Calculated properties

Within DFT-HSE06, a (110)-oriented NNbZr surface (P4/nmm, #129) (9.3 Å film) (remark: doubtful: it includes the strain energy of another functional's geometry) is found to have a surface energy per unit area of 1.93 J m⁻². Within DFT-r2SCAN, the (001) surface of LiNbWO6 (P-421m) (ending in Li over 2 O) is found to have a surface energy per unit area of 0.30 J m⁻². a (100)-oriented BaIn₃Pt surface (P4/nmm, #129) (7.2 Å film) was studied in DFT-r2SCAN, where its surface energy per unit area equals 0.74 J m⁻². Within DFT-r2SCAN, a (001)-oriented Al₄CuLi surface (I4/mmm, #139) is found to have a surface energy per unit area of 1.00 J m⁻². Within r²SCAN+rVV10, a (0001)-oriented Bi₂Se₃ surface (R3̄m, #166) is found to have a surface energy per unit area of 0.15 J m⁻². The (331) surface of half-Heusler YAuSn (F-43m) was studied in DFT-r2SCAN (remark: may be polar), where its surface energy per unit area equals 1.39 J m⁻². Within DFT-r2SCAN, a (111)-oriented MgOSc₃ surface (Pm3̄m, #221) (top layer half a layer of O, then Sc₃Mg) is found to have a surface energy per unit area of 1.35 J m⁻². Within DFT-r2SCAN, a (103)-oriented ZnZr₂ surface (I4/mmm, #139) is found to have a surface energy per unit area of 1.67 J m⁻². Within r²SCAN+U, a (101̄0)-oriented AuCoO₂ surface (P6₃/mmc, #194) (no spin) is found to have a surface energy per unit area of 1.33 J m⁻². Within PET-OMat-S (machine-learned potential), the (111) surface of UAl3 (Pm-3m) (9.7 Å film) (remark: not the ground state) is found to have a surface energy per unit area of 1.32 J m⁻². Within DFT-r2SCAN, a (101̄0)-oriented Fe₃Ni surface (R3̄m, #166) is found to have a surface energy per unit area of 2.63 J m⁻². Within DFT-r2SCAN, a (101)-oriented Li₂O₃Ta surface (Immm, #71) (top layer half a layer of TaO, then LiO) is found to have a surface energy per unit area of 1.00 J m⁻². a (213̄0)-oriented NiAs-type TeV surface was studied in r²SCAN+rVV10, where its surface energy per unit area equals 1.31 J m⁻². Within DFT-r2SCAN, a (201̄)-oriented AlAsGa₂Te₃ surface (Cm, #8) (remark: may be polar) is found to have a surface energy per unit area of 0.47 J m⁻². Within vdW-DF2, a (112̄0)-oriented Br₆CrCs₂Li surface (P3̄m1, #164) (11.2 Å film) (remark: doubtful: it includes the strain energy of another functional's geometry) is found to have a surface energy per unit area of 0.26 J m⁻². Within DFT-PBEsol, a (112̄0)-oriented Br₆InSnY surface (P312, #149) (7.4 Å film) is found to have a surface energy per unit area of 0.17 J m⁻².